Computed values

With r2SCAN, we obtain for YbCu2Ge2 [I4/mmm] a ΔE_hull of 0.0 meV/atom, a cohesive energy (E_coh) of 3.99 eV/atom, a density of states at the Fermi level of 0.48 per eV per atom, a γ_bare of 5.70 mJ/(mol K²), a crystal density of 8.84 g/cm³ and a SOC-corrected formation energy of -0.486 eV/atom. With r²SCAN+rVV10, we obtain for Ba2IrNSe [P4/mmm] a ΔE_hull of 88 meV/atom, a cohesive energy (E_coh) of 5.21 eV/atom, a density of states at the Fermi level of 0.15 per eV per atom, a γ_bare of 1.80 mJ/(mol K²), a crystal density of 7.48 g/cm³ and a SOC-corrected formation energy of -1.300 eV/atom. Calculations on TiTaGe2Sb2 [P4mm] with r2SCAN yield a ΔE_hull of 4 meV/atom, a cohesive energy (E_coh) of 4.59 eV/atom, a density of states at the Fermi level of 0.32 per eV per atom, a γ_bare of 4.50 mJ/(mol K²), a crystal density of 9.05 g/cm³ and a SOC-corrected formation energy of -0.338 eV/atom. Calculations on Ba8ZnGa2 [C2/m] with r2SCAN yield a ΔE_hull of 18 meV/atom, a cohesive energy (E_coh) of 2.34 eV/atom, a density of states at the Fermi level of 0.75 per eV per atom, a γ_bare of 19.6 mJ/(mol K²) and a crystal density of 4.48 g/cm³.